DFT results

Compound, Space group, System, Theory, Result, experimental value
LuCuS2, Pnma, -, PBE, calculated smallest direct gap 1.72 eV, -
KLa₂IrO₆, P2₁/c, -, r2SCAN, maximum local magnetic moment 0.84 μB; saturation magnetization 0.00 T; energy of the lowest non-ferromagnetic order relative to the ferromagnetic state -3 meV per magnetic atom, -
rock-salt ScN, Fm-3m, at 2 GPa, PBE, density of states N(E) averaged over approximately EF ± 0.2 eV 0.023 states/eV per atom, -
TlBiTe2, R-3m, -, r2SCAN, mass density 7.78 g/cm3; energy above the lowest-energy combination of other phases -40 meV atom⁻¹; cohesive energy 2.58 eV/atom, density = 8.15 g/cm³ (X-ray density)
Rb₄Hg₃Sn₃F₁₈, P3̄, -, r²SCAN+rVV10, energy above the lowest-energy combination of other phases 39 meV atom⁻¹, -
Ta₂CrB₆, P6/mmm, -, r2SCAN, G-modulus 210.9 GPa; Young's modulus (Y) 504 GPa, -
LaCuOS, P4/nmm, "gap: HSE06, wavelength: 589, thickness: 500", "an independent-particle absorption spectrum (r²SCAN, shifted to HSE06's gap)", calculated offset of the absorption edge above Eg 0.12 eV; polarization anisotropy of the absorption onset 0.60 eV; optical absorption coefficient α at 589 nm 0.00 per μm; photovoltaic efficiency limit for an absorber thickness of 500 nm 4.5 %; real refractive index (589 nm) 2.60; birefringence at 589 nm 0.142, -
rock salt titanium monocarbide, Fm3̄m, at 12 GPa, MS2, density of states N(E) averaged over approximately EF ± 0.2 eV 0.128 states/eV per atom, -
ordered In₀.₅Ga₀.₅As₀.₅Sb₀.₅, P3m1, "Sn on the In site (Sn_In), 11.1% Sn doping", PBE, "cell parameter a 4.400 Å; c lattice constant 7.175 Å; doped-site bond distance d_avg, averaged over the 4 nearest neighbours 2.761 Å; change in cell volume per atom 0.835 %", -
CsAuI₂, Pnma, -, r²SCAN+rVV10, net magnetization 0.00 Bohr magnetons per atom, -
cupric sulfide (CuS), P6₃mc, (101̄0) surface, r2SCAN, vacuum work function 6.06 eV, -
MgTcB4, Cmmm, -, r2SCAN, ΔEf -0.25 eV/atom, -
phosphorus oxynitride (PON), Pna2₁, wavelength: 532, "at 532 nm, r²SCAN carried to HSE06's gap by Miller's rule", "max. d_eff (phase-matched, λ = 532 nm) 1.99 pm/V; phase-matched second-harmonic figure of merit d_eff²/n³ at a fundamental wavelength of 532 nm 0.74 pm²/V²; Kurtz–Perry effective NLO coefficient dKP at a fundamental wavelength of 532 nm 2.22 pm/V; maximum SHG coefficient d for all-parallel polarizations at 532 nm 3.83 pm/V", -
ordered Cd₀.₅Zn₀.₅S, P3m1, "(112̄0) surface, 5.9 Å slab", PBEsol, E_surf 0.43 J/m², -
Cs₂CuAuSe₆, C2, -, r²SCAN+rVV10, ΔEf -0.55 eV/atom, -
KMoCl₄, P1̄, -, r²SCAN+rVV10, ΔEf -1.62 eV/atom, -